Calculated properties

Task: estimate the r2SCAN+rVV10 result for BeSe in P$\bar{3}$m1.
Answer: per-atom electron population of the occupied Se(4p) states 4.3 and occupied Se 4p band centre relative to the VBM -2.63 eV

Task: estimate the PBEsol+DMFT result for WPd$_{2}$Au in R$\bar{3}$m.
Answer: maximum long-time d-shell magnetic moment in the paramagnetic phase 0.041 Bohr magnetons, highest instantaneous on-site magnetic moment of the d electrons 0.744 Bohr magnetons and quasiparticle mass enhancement factor m*/m$_{b}$ 1.035